rev-vdW-DF2 run on monoclinic Cu2Te3 (space group C2/m) finished: heat of formation = 0.00 eV per atom
r²SCAN run on orthorhombic In3Ga2PAs4 (space group Imm2) finished: heat of formation = -0.40 eV per atom
PET-OMat-S (machine-learned potential) run on monoclinic AlB3Sb3As (space group Cm) finished: heat of formation = 0.31 eV per atom
PET-OMAD-S (machine-learned potential) run on TiPtGe (space group P4/nmm) finished: heat of formation = -0.56 eV per atom
r2SCAN+SOC run on AgCu2SbTe4 (space group I-42m) (remark: doubtful: it includes the strain energy of another functional's geometry) finished: heat of formation = -0.08 eV per atom
r²SCAN run on monoclinic Dy6ReO12 (space group P2_1/c) finished: heat of formation = -3.47 eV per atom
GGA-PBEsol run on Cs3RbNi2Bi4 (space group Amm2) finished: heat of formation = -0.24 eV per atom
r2SCAN+rVV10 run on Mn3Si2Te6 (space group P-31c) finished: heat of formation = -0.35 eV per atom